triclinic C12H10ClN3O4 (P-1, no. 2)
functional: r2SCAN+rVV10
distance between nearest carbon atoms: 1.38 Å
nearest-neighbour C–Cl distance: 1.73 Å